Simulation summary

- In4 Se7 Sn1 [Pc]: r2SCAN+rVV10 elastic modulus c11 56.2 GPa, elastic modulus c12 16.5 GPa, elastic modulus c13 11.8 GPa, elastic modulus c22 41.6 GPa, elastic modulus c23 11.9 GPa, elastic modulus c33 43.8 GPa
- TaPd5As [P4/mmm]: r²SCAN elastic modulus c11 218 GPa, elastic modulus c12 163 GPa, elastic modulus c13 150 GPa, elastic modulus c33 214 GPa, elastic modulus c44 59.9 GPa, elastic modulus c66 58.5 GPa
- Mn3Co4Si [I4/mmm]: r²SCAN elastic modulus c11 410 GPa, elastic modulus c12 86.5 GPa, elastic modulus c13 164 GPa, elastic modulus c33 328 GPa, elastic modulus c44 169 GPa, elastic modulus c66 86.4 GPa
- Co3 V1 Zn2 [Cmmm]: r²SCAN elastic modulus c11 334 GPa, elastic modulus c12 46.4 GPa, elastic modulus c13 119 GPa, elastic modulus c22 329 GPa, elastic modulus c23 118 GPa, elastic modulus c33 251 GPa
- Al2 Ga1 Pd1 Sc4 [R-3m]: r²SCAN elastic modulus c11 162 GPa, elastic modulus c12 61.1 GPa, elastic modulus c13 45.7 GPa, elastic modulus c33 177 GPa, elastic modulus c44 32.3 GPa, elastic modulus c14 -25.7 GPa
- Ge1 N1 O2 [P2/m]: r2SCAN+rVV10 elastic modulus c11 178 GPa, elastic modulus c12 20.8 GPa, elastic modulus c13 11.5 GPa, elastic modulus c22 241 GPa, elastic modulus c23 11.2 GPa, elastic modulus c33 24.8 GPa
- Ba3Sc2Ge4O14 [C2]: r²SCAN elastic modulus c46 -2.9 GPa
- Bi(TeO3)I [P21/c]: r2SCAN+rVV10 elastic modulus c44 28.6 GPa, elastic modulus c55 14.6 GPa, elastic modulus c66 7.1 GPa, elastic modulus c15 1.6 GPa, elastic modulus c25 -2.1 GPa, elastic modulus c35 -5.1 GPa
- Pd1 Pt2 Zn1 [Cmmm]: r²SCAN elastic modulus c11 328 GPa, elastic modulus c12 187 GPa, elastic modulus c13 145 GPa, elastic modulus c22 264 GPa, elastic modulus c23 189 GPa, elastic modulus c33 309 GPa
- Nb3 Ta1 Ti2 [P-1]: r²SCAN elastic modulus c24 9.0 GPa, elastic modulus c25 -10.0 GPa, elastic modulus c26 3.3 GPa, elastic modulus c34 -8.8 GPa, elastic modulus c35 6.6 GPa, elastic modulus c36 6.6 GPa
- Ca2NiCoSi4O12 [C2]: r2SCAN+U elastic modulus c11 217 GPa, elastic modulus c12 86.8 GPa, elastic modulus c13 70.9 GPa, elastic modulus c22 181 GPa, elastic modulus c23 72.0 GPa, elastic modulus c33 279 GPa
- NiAuIn2 [P-3m1]: r²SCAN elastic modulus c11 121 GPa, elastic modulus c12 87.4 GPa, elastic modulus c13 70.6 GPa, elastic modulus c33 196 GPa, elastic modulus c44 38.1 GPa, elastic modulus c14 9.3 GPa